DFT results

TiAl on AlP(110)
functional: r2SCAN with HSE06 band edges
remark: this method failed a lab check: a barrier's change between two contacts on one III–V crystal; this method failed a lab check: a barrier's change between two nitrides or other such compounds on Si or Ge
φ_Bn: 0.45 eV
φ_Bp: 1.81 eV

orthorhombic CsTbZnSe₃ (cesium terbium zinc selenide) (Cmcm), selenium vacancy, site 8f at 0 0.38 0.56, in the growth that favours it most
functional: r2SCAN+rVV10 with HSE06 band edges
remark: further charges may be stable
formation energy at the VBM for charge state +2: -0.72 eV
formation energy at the VBM for charge state +1: 0.40 eV
formation energy at the VBM for charge state 0: 1.63 eV

orthoferrite FeTbO₃
functional: HSE
remark: 4f levels left out
calculated E_gap: 3.6 eV

hexagonal V₂GaC(0001) grown on orthorhombic ScSi(001)
functional: r2SCAN+rVV10
separation work: 3.52 J m⁻²
minimum interfacial distance: 2.45 angstrom
work function difference (film minus the substrate): 1.12 eV

orthorhombic Sr₃PbTe₄ (strontium lead telluride) (Pmmm)
functional: r2SCAN+rVV10
volume per atom: 36 Å3/atom

orthorhombic Tl₂AgMnCl₅ (thallium silver manganese chloride) (Cmc2₁)
functional: r2SCAN+U+rVV10
distance to the convex hull: 32 meV per atom
density: 5.42 g/cm³
formation energy per atom including spin-orbit coupling: -1.147 eV atom⁻¹

orthorhombic CH₂ClI (Pna2₁), at 2 GPa
functional: r2SCAN+D3(BJ)
distance from chlorine to the furthest atom in its first coordination sphere: 1.764 angstrom
relative change in volume ΔV/V_0: -14.40 %

monoclinic SnGeTe₂ (Cm)
functional: HSE06 with spin-orbit coupling
calculated E_gap: 0.5 eV

cubic Y₂O₃ (Ia-3), complex formed by calcium substituting for yttrium and the yttrium vacancy
functional: r²SCAN
remark: the host may rearrange around Ca_Y–v_Y(+1); the host may rearrange around Ca_Y–v_Y(0)
(0/+1) donor level above the valence band: 0.29 eV

cubic YP(100) grown on cubic MnSe(100)
functional: r2SCAN+rVV10
minimum interfacial distance: 2.63 angstrom
interface dipole potential step ΔV: -0.69 eV

orthorhombic B₂NP (Pmn2₁)
functional: PBE0
calculated lowest direct band-gap energy E_dir: 2.402 eV

triclinic CsKMo₃O₁₀ (cesium potassium molybdenum oxide) (P-1)
functional: r²SCAN
linear pressure coefficient of E_g: -6.1 meV/GPa
calculated band gap volume deformation potential: 0.11 eV
calculated volume deformation potential of the minimum direct band gap: 0.27 eV
hydrostatic bulk modulus: 18.6 GPa

AuIr on a-SiO₂
functional: r²SCAN
remark: a learned potential made the glass
metal gate effective work function: 4.69 eV
work function of the metal surface exposed by separating the interface: 5.02 eV
rigid work of separation: 0.094 J m⁻²

Cs2KTbCl6 (Fm-3m), (110) surface, ending in 2 Cl over Cs2KTbCl2, from the bulk band edges
functional: r2SCAN+rVV10
remark: 4f levels left out
surface ionization potential: 7.3 eV

monoclinic BaLaInO₄ (barium lanthanum indium oxide) (P2₁/c)
functional: r²SCAN
wavenumber ν̃ of the most intense IR line: 263 cm-1
integrated intensity of the strongest infrared absorption band: 1287 km/mol
total infrared intensity: 5559 km/mol
ω_LO,max: 647 cm-1

orthorhombic Ba₃CaGe₂ (barium calcium germanide) (Ibam)
functional: r2SCAN+SOC
remark: The undoped crystal's own electrons and holes change the coefficient by 10 μV/K or more up to 10¹⁸ per cm³ at 300 K, up to 10¹⁹ at 600 K and up to 10²⁰ at 900 K, and the second set's often at heavier doping and lower temperature too. Those values, of which some even have their sign reversed, hang on the gap, and on giving electrons and holes the same relaxation time. r2SCAN usually makes a gap too narrow. HSE06 gives these bands a gap of 0.33 eV
intrinsic S_cc(300 K): -124 μV/K
intrinsic S_cc(600 K): -96 μV/K
intrinsic S_cc(900 K): -78 μV/K

triclinic LaI₄ (lanthanum iodide) (P-1)
functional: r2SCAN+rVV10
electric field gradient V_zz at La: -5.91 ×10²¹ V/m²
(V_xx − V_yy)/V_zz at the La site: 0.52
magnitude of the La quadrupole coupling constant: 29.4 MHz
highest La NQR frequency: 6.13 MHz

Mg7FeSi4O16 (P-1)
functional: r2SCAN+U
mean onsite force constant of the magnesium atoms: 166 N/m
mean onsite force constant of the iron atoms: 187 N/m
mean onsite force constant of the silicon atoms: 749 N/m
mean onsite force constant of the oxygen atoms: 295 N/m

rhombohedral LiLa₂FeO₆ (lithium lanthanum iron oxide) (R-3)
functional: r2SCAN+U
compression modulus: 128 GPa

triclinic Mg₄TiN₄ (magnesium titanium nitride) (P-1), magnesium interstitial
functional: r2SCAN with HSE06 band edges
remark: further charges may be stable
emission linewidth at 300 K for hole capture by the +1 charge state: 0.50 eV

tetragonal Ni₅SbTe₂ (I4/mmm), at 4 GPa
functional: rev-vdW-DF2
DOS near E_F (about ±0.2 eV): 0.706 states/eV per atom

ScTi3N4 (Cmmm)
functional: r²SCAN
total magnetic moment per atom: 0.0 μB per atom

orthorhombic LaO (lanthanum oxide) (Fddd)
functional: r2SCAN+rVV10
La phonon band center: 121 cm-1
O phonon band center: 322 cm-1

tetragonal intermetallic BaMg₂Sn₂ (P4/nmm)
functional: r²SCAN
density: 4.78 g/cm³
energy above the convex hull of competing phases: -26 meV per atom
cohesive energy (E_coh): 2.97 eV atom⁻¹
DOS at the Fermi level: 0.17 per eV per atom